First-principles data

formula & symmetry & functional & result \\
\hline
Li$_{2}$SrTiO$_{4}$ & P3$_{1}$21 & DFT (r2SCAN) & E$_{form}$ -2.93 eV per atom \\
Na$_{8}$P$_{8}$O$_{24}$·6H$_{2}$O & P-1 & r²SCAN shifted to the HSE06 gap & threshold energy for direct absorption of 1 per micrometer 7.73 eV; calculated excess of the optical onset over the energy gap 0.97 eV; threshold energy for direct absorption of 10 per micrometer 8.93 eV; optical absorption coefficient for vertical transitions at a wavelength of 589 nm 0.00 per μm; limiting efficiency of a 0.5-micrometre-thick solar cell based on the direct absorption spectrum 0.0 % \\
CsInI2 & R-3m & WC & calculated band gap 2.42 eV \\
Ag2ScSn3Se6 & C2/m & DFT (r2SCAN) & Bader partial charge averaged over Ag sites 0.41 e; Bader partial charge averaged over Sc sites 1.78 e; Bader partial charge averaged over Sn sites 0.99 e; Bader partial charge averaged over Se sites -0.93 e \\